First-principles data

lanthanum rhodium arsenide (LaRh2As2) (P4/nmm, #129) by r²SCAN → electrons per atom (filled shells, As 4s) 1.5, band centre from the Fermi level (filled shells, As 4s) -11.86 eV, electrons per atom (filled shells, As 4p) 3.4, band centre from the Fermi level (filled shells, As 4p) -4.20 eV
rubidium copper gold iodide (Rb2CuAuI6) (C2/m, #12) by r²SCAN+rVV10 → electrons per atom (filled shells, I 5p) 5.4, band centre from the valence band top (filled shells, I 5p) -1.84 eV
BiGaV2S6 (P21/m) by r²SCAN+rVV10 → electrons per atom (filled shells, V 3d) 3.6, band centre from the valence band top (filled shells, V 3d) -1.99 eV, electrons per atom (filled shells, S 3p) 4.6, band centre from the valence band top (filled shells, S 3p) -3.28 eV
InSbTe2 (R3m, #160) by r²SCAN+rVV10 → electrons per atom (filled shells, In 5s) 1.8, band centre from the Fermi level (filled shells, In 5s) -4.16 eV, electrons per atom (filled shells, In 5p) 1.3, electrons per atom (filled shells, Sb 5s) 1.9, band centre from the Fermi level (filled shells, Sb 5s) -9.27 eV, electrons per atom (filled shells, Sb 5p) 2.7
orthorhombic DyPdAl by r²SCAN → electrons per atom (filled shells, Dy 5d) 2.1, band centre from the Fermi level (filled shells, Dy 5d) -2.57 eV, electrons per atom (filled shells, Pd 4d) 9.2, band centre from the Fermi level (filled shells, Pd 4d) -3.95 eV, electrons per atom (filled shells, Al 3p) 2.3, band centre from the Fermi level (filled shells, Al 3p) -2.77 eV
intermetallic NbRhPdCu (I-4m2, #119) by r²SCAN → electrons per atom (filled shells, Nb 4d) 4.1, band centre from the Fermi level (filled shells, Nb 4d) -2.99 eV, electrons per atom (filled shells, Rh 4d) 8.3, band centre from the Fermi level (filled shells, Rh 4d) -2.78 eV, electrons per atom (filled shells, Pd 4d) 9.2, band centre from the Fermi level (filled shells, Pd 4d) -3.88 eV
C3H8O6P2Zn (P21/c, #14) by r²SCAN+rVV10 → electrons per atom (filled shells, P 3p) 1.3, band centre from the valence band top (filled shells, P 3p) -5.19 eV, electrons per atom (filled shells, O 2p) 5.1, band centre from the valence band top (filled shells, O 2p) -2.92 eV
Sr2Pt4Ga3As (P-4m2) by r²SCAN → electrons per atom (filled shells, As 4s) 1.7, band centre from the Fermi level (filled shells, As 4s) -11.61 eV, electrons per atom (filled shells, As 4p) 3.7, band centre from the Fermi level (filled shells, As 4p) -4.05 eV
potassium copper chromium chloride (K3Cu2CrCl9) (C2/m, #12) by r²SCAN+U → electrons per atom (filled shells, Cl 3p) 5.6, band centre from the Fermi level (filled shells, Cl 3p) -2.37 eV
barium zinc neptunium oxide (Ba2ZnNpO6) (Fm-3m, #225) by r²SCAN+U → electrons per atom (filled shells, Ba 5p) 5.9, band centre from the valence band top (filled shells, Ba 5p) -11.05 eV, electrons per atom (filled shells, Zn 3d) 9.9, band centre from the valence band top (filled shells, Zn 3d) -4.65 eV, electrons per atom (filled shells, Np 6d) 1.8, band centre from the valence band top (filled shells, Np 6d) -3.33 eV
Na3Nd2TmTe6 (C2/m) by r²SCAN+rVV10 → electrons per atom (filled shells, Nd 5d) 1.9, electrons per atom (filled shells, Tm 5d) 1.8, electrons per atom (filled shells, Te 5s) 1.7, band centre from the valence band top (filled shells, Te 5s) -10.18 eV, electrons per atom (filled shells, Te 5p) 4.8, band centre from the valence band top (filled shells, Te 5p) -1.75 eV
ZnSn(SO4)2 (R-3) by r²SCAN → electrons per atom (filled shells, S 3p) 1.2, band centre from the valence band top (filled shells, S 3p) -6.26 eV, electrons per atom (filled shells, O 2p) 4.9, band centre from the valence band top (filled shells, O 2p) -3.02 eV
RaSr2Mn2Si4O14 (C2) by r²SCAN+U → electrons per atom (filled shells, Mn 3d) 4.9, band centre from the valence band top (filled shells, Mn 3d) -3.20 eV, electrons per atom (filled shells, Si 3p) 0.9, band centre from the valence band top (filled shells, Si 3p) -5.39 eV, electrons per atom (filled shells, O 2p) 5.2, band centre from the valence band top (filled shells, O 2p) -3.48 eV
MgPtZn (Amm2) by r²SCAN → electrons per atom (filled shells, Pt 5d) 9.4, band centre from the Fermi level (filled shells, Pt 5d) -3.39 eV, electrons per atom (filled shells, Zn 3d) 10, band centre from the Fermi level (filled shells, Zn 3d) -7.57 eV
YCu3Co4O12 (Im-3) by r²SCAN+U → electrons per atom (filled shells, Y 4d) 1.1, band centre from the valence band top (filled shells, Y 4d) -3.46 eV, electrons per atom (filled shells, Cu 3d) 9.1, band centre from the valence band top (filled shells, Cu 3d) -4.04 eV, electrons per atom (filled shells, Co 3d) 7.1, band centre from the valence band top (filled shells, Co 3d) -2.58 eV
Sm2CuAs3O (Pnma) by r²SCAN → electrons per atom (filled shells, As 4p) 3.6, band centre from the Fermi level (filled shells, As 4p) -3.26 eV, electrons per atom (filled shells, O 2p) 4.8, band centre from the Fermi level (filled shells, O 2p) -4.75 eV
C26H28Cl2CuN4O8 (P-1) by r²SCAN+rVV10 → electrons per atom (filled shells, N 2p) 3.0, band centre from the valence band top (filled shells, N 2p) -6.49 eV, electrons per atom (filled shells, H 1s) 0.6, band centre from the valence band top (filled shells, H 1s) -6.00 eV, electrons per atom (filled shells, Cu 3d) 9.3, band centre from the valence band top (filled shells, Cu 3d) -2.06 eV
C7H12CuN5S3 (P21/m) by r²SCAN+rVV10 → electrons per atom (filled shells, Cu 3d) 9.7, band centre from the valence band top (filled shells, Cu 3d) -0.94 eV, electrons per atom (filled shells, C 2p) 2.5, band centre from the valence band top (filled shells, C 2p) -6.08 eV, electrons per atom (filled shells, N 2p) 3.8, band centre from the valence band top (filled shells, N 2p) -6.02 eV
SrP3N6H (P21/c, #14) by r²SCAN → electrons per atom (filled shells, P 3p) 1.5, band centre from the valence band top (filled shells, P 3p) -6.79 eV, electrons per atom (filled shells, N 2p) 4.5, band centre from the valence band top (filled shells, N 2p) -3.47 eV, electrons per atom (filled shells, H 1s) 0.4, band centre from the valence band top (filled shells, H 1s) -7.49 eV
BaYAlTe4 (P21/m) by r²SCAN+rVV10 → electrons per atom (filled shells, Te 5p) 4.8, band centre from the valence band top (filled shells, Te 5p) -2.26 eV
intermetallic Ca3Pd4Al2 (C2/m, #12) by r²SCAN → electrons per atom (filled shells, Pd 4d) 9.5, band centre from the Fermi level (filled shells, Pd 4d) -3.29 eV, electrons per atom (filled shells, Al 3p) 2.4, band centre from the Fermi level (filled shells, Al 3p) -2.66 eV
Mg2TaNb3N6 (C2/m) by r²SCAN → electrons per atom (filled shells, Ta 5d) 3.0, band centre from the Fermi level (filled shells, Ta 5d) -5.37 eV, electrons per atom (filled shells, Nb 4d) 3.5, band centre from the Fermi level (filled shells, Nb 4d) -4.19 eV, electrons per atom (filled shells, N 2p) 4.3, band centre from the Fermi level (filled shells, N 2p) -5.34 eV
BaPbGeO4 (P212121) by r²SCAN → electrons per atom (filled shells, Ge 4s) 0.5, band centre from the valence band top (filled shells, Ge 4s) -6.33 eV, electrons per atom (filled shells, Ge 4p) 1.0, band centre from the valence band top (filled shells, Ge 4p) -3.42 eV, electrons per atom (filled shells, O 2p) 5.1, band centre from the valence band top (filled shells, O 2p) -1.84 eV
BeHBr (Cmc21, #36) by r²SCAN+rVV10 → electrons per atom (filled shells, H 1s) 1.1, band centre from the valence band top (filled shells, H 1s) -3.22 eV, electrons per atom (filled shells, Br 4p) 5.2, band centre from the valence band top (filled shells, Br 4p) -1.59 eV
Ce8Gd2O19 (P-4m2) by r²SCAN → electrons per atom (filled shells, Ce 5d) 1.3, band centre from the valence band top (filled shells, Ce 5d) -2.66 eV, electrons per atom (filled shells, Ce 4f) 0.9, band centre from the valence band top (filled shells, Ce 4f) -1.14 eV, electrons per atom (filled shells, Gd 5d) 1.2, band centre from the valence band top (filled shells, Gd 5d) -2.19 eV
strontium arsenide (SrAs2) (P21/c, #14) by r²SCAN+rVV10 → electrons per atom (filled shells, As 4s) 1.7, band centre from the valence band top (filled shells, As 4s) -10.69 eV, electrons per atom (filled shells, As 4p) 3.9, band centre from the valence band top (filled shells, As 4p) -2.76 eV
intermetallic RhCu3 (C2/m, #12) by r²SCAN → electrons per atom (filled shells, Rh 4d) 8.5, band centre from the Fermi level (filled shells, Rh 4d) -2.56 eV, electrons per atom (filled shells, Cu 3d) 9.8, band centre from the Fermi level (filled shells, Cu 3d) -2.86 eV
YSb3O9 (P21/m, #11) by r²SCAN → electrons per atom (filled shells, Y 4d) 1.1, band centre from the valence band top (filled shells, Y 4d) -3.36 eV, electrons per atom (filled shells, Sb 5s) 0.7, band centre from the valence band top (filled shells, Sb 5s) -8.46 eV, electrons per atom (filled shells, Sb 5p) 1.1, band centre from the valence band top (filled shells, Sb 5p) -4.98 eV
Yb2AlSi2 (P4/mbm) by r²SCAN → electrons per atom (filled shells, Si 3p) 2.8, band centre from the Fermi level (filled shells, Si 3p) -2.86 eV
barium lanthanum bismuth oxide (Ba2LaBiO6) (Fm-3m, #225) by r²SCAN → electrons per atom (filled shells, Ba 5p) 5.9, band centre from the valence band top (filled shells, Ba 5p) -11.29 eV, electrons per atom (filled shells, La 5d) 1.4, band centre from the valence band top (filled shells, La 5d) -2.11 eV, electrons per atom (filled shells, La 4f) 0.3, band centre from the valence band top (filled shells, La 4f) -1.11 eV
intermetallic Ca2PdPt4Ga3 (P-4m2, #115) by r²SCAN → electrons per atom (filled shells, Pd 4d) 9.4, band centre from the Fermi level (filled shells, Pd 4d) -2.88 eV, electrons per atom (filled shells, Pt 5d) 9.1, band centre from the Fermi level (filled shells, Pt 5d) -3.54 eV, electrons per atom (filled shells, Ga 4s) 1.3, band centre from the Fermi level (filled shells, Ga 4s) -6.93 eV
LaUZn2Sb2O2 (P4mm, #99) by r²SCAN → electrons per atom (filled shells, U 5f) 3.1, band centre from the valence band top (filled shells, U 5f) -0.47 eV, electrons per atom (filled shells, Zn 3d) 10, band centre from the valence band top (filled shells, Zn 3d) -8.30 eV, electrons per atom (filled shells, Sb 5s) 1.7, band centre from the valence band top (filled shells, Sb 5s) -10.09 eV